Computed values

| Compound | Space group | System | Method | Remark | Result |
|---|---|---|---|---|---|
| orthorhombic GdCN2F | Cmcm | - | DFT (PBEsol) | - | shear modulus (Hill average) 49.01 GPa; Young's modulus (Hill average) 123.5 GPa; largest spin moment on one atom 6.791 μB; Poisson's ratio (Hill average) 0.260; longitudinal speed of sound in a polycrystal 4.983 km/s; transverse speed of sound in a polycrystal 2.838 km/s |
| tetragonal NaNiTl2F6 | I4/mmm | - | SevenNet-0 (machine-learned potential) | doubtful | shear modulus (Hill average) 14.89 GPa; Young's modulus (Hill average) 40.94 GPa; Poisson's ratio (Hill average) 0.375; longitudinal speed of sound in a polycrystal 3.292 km/s; transverse speed of sound in a polycrystal 1.473 km/s; elastic Debye temperature 202.3 K |
| AlSiSb | P3m1 | - | PET-MAD-S 1.6 (machine-learned potential) | - | shear modulus (Hill average) 34.15 GPa; Young's modulus (Hill average) 86.31 GPa; elastic constant C11 107.7 GPa; elastic constant C12 37.10 GPa; elastic constant C13 32.67 GPa; elastic constant C33 128.5 GPa |
| rhombohedral AlLaAg2 | R-3m | - | PET-OMAD-S (machine-learned potential) | - | shear modulus (Hill average) 24.89 GPa; Young's modulus (Hill average) 66.28 GPa; elastic constant C11 118.1 GPa; elastic constant C12 58.22 GPa; elastic constant C13 41.31 GPa; elastic constant C33 85.55 GPa |
| orthorhombic Co5Ga6 | Immm | - | PET-OMat-S (machine-learned potential) | - | shear modulus (Hill average) 70.83 GPa; Young's modulus (Hill average) 183.6 GPa; Poisson's ratio (Hill average) 0.296; longitudinal speed of sound in a polycrystal 5.382 km/s; transverse speed of sound in a polycrystal 2.897 km/s; elastic Debye temperature 412.1 K |
| hexagonal YNiCu | P-6m2 | - | MACE-MPA-0 (machine-learned potential) | - | shear modulus (Hill average) 27.04 GPa; Young's modulus (Hill average) 73.19 GPa; elastic constant C11 131.8 GPa; elastic constant C12 90.93 GPa; elastic constant C13 58.47 GPa; elastic constant C33 95.83 GPa |
| tetragonal LaFe2Zn2C | P4/mmm | - | PET-OMat-S (machine-learned potential) | doubtful: the cell is unstable against strain in DFT | shear modulus (Hill average) 77.27 GPa; Young's modulus (Hill average) 188.2 GPa; elastic constant C11 238.4 GPa; elastic constant C12 61.34 GPa; elastic constant C13 63.70 GPa; elastic constant C33 161.9 GPa |
| V2Mn3CoSn2 | R3m | - | DFT (PBEsol) | - | shear modulus (Hill average) 97.02 GPa; Young's modulus (Hill average) 253.6 GPa; elastic constant C11 349.4 GPa; elastic constant C12 155.7 GPa; elastic constant C13 151.3 GPa; elastic constant C33 352.9 GPa |
| rhombohedral LaKSeTe | R3m | in the LaTlSeTe lattice | PET-OMat-S (machine-learned potential) | - | shear modulus (Hill average) 17.07 GPa; Young's modulus (Hill average) 42.93 GPa; elastic constant C11 58.49 GPa; elastic constant C12 18.10 GPa; elastic constant C13 18.51 GPa; elastic constant C33 41.72 GPa |
| Ta5VPdAu | Pm | 2 + 2 superlattice | PET-OMat-S (machine-learned potential) | - | shear modulus (Hill average) 63.62 GPa; Young's modulus (Hill average) 171.3 GPa; Poisson's ratio (Hill average) 0.346; longitudinal speed of sound in a polycrystal 4.213 km/s; transverse speed of sound in a polycrystal 2.044 km/s; elastic Debye temperature 265.1 K |
| tetragonal CdPb4Te5 | I4/mmm | - | PET-OMat-S (machine-learned potential) | - | shear modulus (Hill average) 17.54 GPa; Young's modulus (Hill average) 45.74 GPa; elastic constant C11 60.12 GPa; elastic constant C12 37.28 GPa; elastic constant C13 16.47 GPa; elastic constant C33 88.89 GPa |
| tetragonal ZrTiCu | P4/nmm | - | MACE-MPA-0 (machine-learned potential) | - | shear modulus (Hill average) 37.99 GPa; Young's modulus (Hill average) 101.3 GPa; elastic constant C11 142.1 GPa; elastic constant C12 65.50 GPa; elastic constant C13 91.36 GPa; elastic constant C33 139.0 GPa |
| hexagonal Zr4HgC2Bi | P-6m2 | - | MACE-MPA-0 (machine-learned potential) | - | shear modulus (Hill average) 58.69 GPa; Young's modulus (Hill average) 152.1 GPa; elastic constant C11 213.5 GPa; elastic constant C12 94.30 GPa; elastic constant C13 78.01 GPa; elastic constant C33 191.9 GPa |
| rhombohedral Mg2TiSnO6 | R3 | - | rigid-ion Morse (force field) | - | shear modulus (Hill average) 73.77 GPa; Young's modulus (Hill average) 191.2 GPa; elastic constant C11 305.0 GPa; elastic constant C12 121.5 GPa; elastic constant C13 82.01 GPa; elastic constant C33 241.3 GPa |
| orthorhombic LuVPO | Pmma | in the LuVAsO lattice | DFT (PBEsol) | - | shear modulus (Hill average) 25.28 GPa; Young's modulus (Hill average) 68.98 GPa; largest spin moment on one atom 1.745 μB; Poisson's ratio (Hill average) 0.364; longitudinal speed of sound in a polycrystal 4.243 km/s; transverse speed of sound in a polycrystal 1.959 km/s |
| monoclinic Ta2W2Cu | C2/m | - | EAM (force field) | - | shear modulus (Hill average) 84.89 GPa; Young's modulus (Hill average) 221.3 GPa; Poisson's ratio (Hill average) 0.303; longitudinal speed of sound in a polycrystal 4.282 km/s; transverse speed of sound in a polycrystal 2.274 km/s; elastic Debye temperature 300.0 K |
| RbLi2YCl6 | R-3 | - | DFT (PBEsol) | - | shear modulus (Hill average) 8.06 GPa; Young's modulus (Hill average) 20.65 GPa; elastic constant C11 33.91 GPa; elastic constant C12 11.04 GPa; elastic constant C13 7.60 GPa |
| triclinic C12H18Cd2Cl4N6Se2 | P-1 | - | r2SCAN+D3(BJ) | - | shear modulus (Hill average) 4.90 GPa; Young's modulus (Hill average) 13.09 GPa; Poisson's ratio (Hill average) 0.335 |
| orthorhombic Ga2TaBiO8 | Cmmm | under an applied pressure of 6 GPa | DFT (r2SCAN) | - | shear modulus (Hill average) 99.12 GPa; Young's modulus (Hill average) 260.8 GPa; Poisson's ratio (Hill average) 0.315; longitudinal speed of sound in a polycrystal 6.679 km/s; transverse speed of sound in a polycrystal 3.469 km/s |
| orthorhombic Zr2Sn | Pnma | - | PET-MAD-S 1.6 (machine-learned potential) | - | shear modulus (Hill average) 45.92 GPa; Young's modulus (Hill average) 120.3 GPa; energy relative to the I4/mcm structure -36.49 meV/atom; Poisson's ratio (Hill average) 0.309; longitudinal speed of sound in a polycrystal 4.730 km/s; transverse speed of sound in a polycrystal 2.485 km/s |
| monoclinic LiLa2NbO6 | P2_1/c | - | DFT (PBEsol) | - | shear modulus (Hill average) 55.18 GPa; Young's modulus (Hill average) 140.5 GPa; Poisson's ratio (Hill average) 0.273; longitudinal speed of sound in a polycrystal 5.333 km/s; transverse speed of sound in a polycrystal 2.980 km/s |
| tetragonal Rh5PtAu2Zn4 | I4/mmm | - | PET-OMAD-S (machine-learned potential) | - | shear modulus (Hill average) 61.01 GPa; Young's modulus (Hill average) 165.9 GPa; highest zone-centre vibration of the computed cell 245.1 cm⁻¹; energy of mixing from Pt3AuZn2 and Rh3AuZn2 in the P4/mmm structure -4.796 meV/atom; Poisson's ratio (Hill average) 0.359; longitudinal speed of sound in a polycrystal 4.529 km/s |
| PbMgSeTe | P2/m | - | DFT (PBEsol) | - | shear modulus (Hill average) 26.61 GPa; Young's modulus (Hill average) 68.27 GPa; Poisson's ratio (Hill average) 0.283; longitudinal speed of sound in a polycrystal 3.619 km/s; transverse speed of sound in a polycrystal 1.992 km/s |
| rhombohedral NaZnF3 (sodium zinc fluoride) | R3c | - | DFT (PBEsol) | - | shear modulus (Hill average) 29.62 GPa; Young's modulus (Hill average) 78.97 GPa; elastic constant C11 127.7 GPa; elastic constant C12 67.97 GPa; elastic constant C13 59.11 GPa |